We ran DFT (r2SCAN) on GaInAu2Sr [I-4m2, tetragonal] and found that its plasma frequency is 5.80 eV, its rms Fermi velocity is 7.84 ×10⁵ m/s, its resistivity times mean free path is 12.2 ×10⁻¹⁶ Ω m², its lowest plasma frequency is 4.80 eV, its highest plasma frequency is 6.23 eV and its resistivity times mean free path along best axis is 10.6 ×10⁻¹⁶ Ω m².